| Formula | Space group | Theory | Remark | Result |
|---|---|---|---|---|
| CCr2 | P-3m1 | MACE-MPA-0 (machine-learned potential) | - | cell volume 29.21 Å³; number of formula units Z 1; volume per atom 9.736 Å³ |
| Pd5Mn | P4/mmm | GGA-PBEsol | not the ground state | volume of the unit cell (6 atoms) 86.62 Å³; volume per atom 14.44 Å³ |
| Ag4TeSe3S2 | Cm | GGA-PBEsol | - | conventional cell volume (20 atoms) 465.8 Å³ |
| In2Ni2Sr | I4/mmm | LDA | - | conventional cell volume 195.7 Å³; number of atoms in the cell 10; volume per atom 19.57 Å³ |
| Bi2In2NiAg | F222 | GGA-PBEsol | - | cell volume V (Z = 4) 527.3 Å³ |
| Rb3AsS4 | I-43m | PET-MAD-S 1.6 (machine-learned potential) | - | unit cell volume (16 atoms) 511.2 Å³ |
| AlGaMn | P42/mmc | HSE12s | doubtful | unit-cell volume 114.5 Å³; number of atoms in the cell 6 |
| Cd2TeSe | P-4m2 | bond-order (force field) | - | unit cell volume 122.5 Å³; number of formula units Z 1; volume per atom 30.63 Å³ |
| Bi7Ge8SbTe20 | P3m1 | r2SCAN+D4 | - | unit cell volume 1130 Å³; number of atoms in the cell 36; volume per atom 31.38 Å³ |
| wurtzite CdTe | P63mc | GGA-PBEsol | - | volume of the unit cell 137.5 Å³; number of formula units Z 2 |
| Mn2TiTcO6 | Pc | r2SCAN+U | - | unit cell volume (20 atoms) 218.2 Å³ |
| NiPdCoMn | Pmmm | GGA-PBEsol | - | volume of the unit cell 47.87 Å³; number of formula units Z 1; volume per atom 11.97 Å³ |
| CdHgTe2 | P3m1 | GGA-PBE | - | cell volume V 146.3 Å³; number of atoms in the cell 4 |
| Dy4MgScAlZrO12 | P-1 | r2SCAN+rVV10 | - | volume of the conventional unit cell (Z = 1) 230.8 Å³; volume per atom 11.54 Å³ |
| Mo6BaS8 | R-3 | GGA-PBEsol | - | conventional cell volume (hexagonal axes, 45 atoms) 846.8 Å³ |
| half-Heusler SnNiHf | F-43m | SCAN | - | cell volume V (12 atoms) 219.7 Å³; volume per atom 18.30 Å³ |
| ullmannite-type BiIrS | - | PET-OMat-S (machine-learned potential) | - | cell volume V (12 atoms) 239.8 Å³ |
| WNa4O5 | P-1 | r²SCAN | - | unit cell volume 237.4 Å³; number of formula units Z 2 |
| delafossite LaCuO2 | R-3m | GGA-PBEsol | - | conventional cell volume (hexagonal axes) 212.3 Å³; number of formula units Z 3 |
| AlCr3 | Pm-3n | r2SCAN-L | - | volume of the unit cell (Z = 2) 94.55 Å³ |
| stishovite (SiO2) | P42/mnm | SevenNet-0+D3(BJ) (machine-learned potential) | - | conventional cell volume (6 atoms) 47.46 Å³; volume per atom 7.910 Å³ |
| NaCuZnSiS4 | I-4 | r²SCAN | - | cell volume V 320.5 Å³; number of formula units Z 2; volume per atom 20.03 Å³ |
| LuTaPtZn | P4mm | GGA-PBEsol | - | conventional cell volume (Z = 1) 71.19 Å³; volume per atom 17.80 Å³ |
| HfSc2ZnO6 | R-3 | TM | - | volume of the conventional unit cell (hexagonal axes) 365.1 Å³; number of atoms in the cell 30 |